Compound, Space group, System, Theory, Remark, Result
β-Si3N4, #176, O–Hf defect pair (O_i–Hf_Si), PBE0, -, binding energy (positive if they attract) (Hf_Si(0) + O_i(0) → Hf_Si–O_i(0)) 1.01 eV
YCuAgSi2, I-4m2, -, DFT (r2SCAN), -, field gradient Vzz (Y) 1.92 ×10²¹ V/m²; field gradient's asymmetry (Y) 0.00; field gradient Vzz (Cu) -1.25 ×10²¹ V/m²; field gradient's asymmetry (Cu) 0.00; quadrupole coupling size (Cu) 6.66 MHz; highest NQR line (Cu) 3.33 MHz
SrCaGaGeN, #11, absolute temperature 600 K, DFT (r2SCAN), -, cubic forces at classical thermal displacements percent of harmonic 26; four phonon percent of heat carrying phonons scattering 12; tunnelling percent of conductivity 10
potassium indium selenide K9InSe7, #14, -, r²SCAN+rVV10, -, field gradient Vzz (In) 2.63 ×10²¹ V/m²; field gradient's asymmetry (In) 0.32; quadrupole coupling size (In) 49.0 MHz; highest NQR line (In) 8.10 MHz
copper gallium molybdenum oxide CuGaMo2O8, #15, -, DFT (r2SCAN), -, "electrons per atom (filled shells, Mo 4d) 3.4; band centre from the valence band top (filled shells, Mo 4d) -6.07 eV; electrons per atom (filled shells, O 2p) 4.8; band centre from the valence band top (filled shells, O 2p) -4.77 eV"
C10H16N6S, P-1, -, r²SCAN+rVV10, -, "electrons per atom (filled shells, S 3p) 4.4; band centre from the valence band top (filled shells, S 3p) -1.26 eV"
platinum oxide PtO2, #186, -, r²SCAN+rVV10, -, layer electron affinity 5.16 eV; layer thickness between outermost nuclei 1.89 Å; layer strain when freed -0.4 %; layer spacing in the crystal 4.12 Å; shortest contact between layers 2.89 Å
ordered Hf0.5Zr0.5Pt, #38, -, DFT (r2SCAN), -, states at the Fermi level 0.38 per eV per atom
ordered Ge2.5Si0.5C2, #44, -, DFT (PBEsol), -, formation energy 0.86 eV per atom
BaTi(PO4)2, #12, -, DFT (r2SCAN), -, bulk modulus 70 GPa
BaLaAuTeSe2, #63, p-type carriers, HSE06 with spin–orbit coupling, -, highest power factor over relaxation time (300 K) 5.7 ×10¹⁰ W/(m K² s); highest power factor over relaxation time (600 K) 13 ×10¹⁰ W/(m K² s); highest power factor over relaxation time (900 K) 20 ×10¹⁰ W/(m K² s)
barium platinum arsenide BaPtAs2, #10, -, r²SCAN+rVV10, -, calculated band gap with spin-orbit coupling 0.00 eV
strontium gadolinium nickel oxide SrGd2NiO5, #71, constrained to the BaGd2NiO5 lattice, DFT (PBEsol), -, magnetic moment 1.69 μB per atom
americium technetium oxide AmTc2O8, #164, -, r²SCAN+rVV10, -, "electrons per atom (filled shells, O 2p) 4.6; band centre from the Fermi level (filled shells, O 2p) -5.04 eV"
nickel aluminum boride Ni3AlB, #194, -, DFT (r2SCAN), -, field gradient Vzz (Ni) 2.09 ×10²¹ V/m²; field gradient's asymmetry (Ni) 0.02; quadrupole coupling size (Ni) 8.18 MHz; highest NQR line (Ni) 4.09 MHz; field gradient Vzz (Al) -3.30 ×10²¹ V/m²; field gradient's asymmetry (Al) 0.00
orthorhombic AlInN2 (010) [wurtzite (10-10)]/cubic gallium nitride (111)A junction, -, -, r²SCAN+rVV10 with HSE06 band edges, -, valence offset (film less substrate) -0.04 eV; conduction offset (film less substrate) -0.53 eV
Li4PbCrO6, C2, -, DFT (r2SCAN), -, "electrons per atom (filled shells, O 2p) 5.1; band centre from the valence band top (filled shells, O 2p) -2.71 eV"
intermetallic Ba3Pt7In2, #166, -, DFT (r2SCAN), "metallic, and in good metals electrons carry most of the heat", bulk over shear modulus 2.53; longitudinal sound speed 3.52 km/s; transverse sound speed 1.79 km/s; mean sound speed 2.01 km/s; Debye temperature 215 K; minimum lattice thermal conductivity 0.51 W/(m K)
Ge3VCl9, #9, -, r²SCAN+U+rVV10, -, site moments (V) 1.68 μB
Ba3Mn2PtO9, R-3m, "(10-11) surface, ending in Ba over O, from the bulk band edges", hybrid DFT (HSE06), -, surface ionization energy 5.70 eV
intermetallic La2Mg3Ni2Ga, #8, -, DFT (r2SCAN), -, field gradient Vzz (Ga) 3.63 ×10²¹ V/m²; field gradient's asymmetry (Ga) 0.17; quadrupole coupling size (Ga) 15.0 MHz; highest NQR line (Ga) 7.54 MHz
sodium chromium oxide Na2Cr2O7, #2, -, DFT (r2SCAN), without LO-TO splitting, highest zone-center phonon 1024 cm⁻¹
Cr2(SO4)3, R-3, -, r²SCAN+U, -, mean on site force constant (Cr) 362 N/m; mean on site force constant (S) 1231 N/m; mean on site force constant (O) 389 N/m
BiMnO(AsO4), #2, -, hybrid DFT (HSE06), -, calculated least direct gap 3.62 eV; calculated band gap with spin-orbit coupling 3.39 eV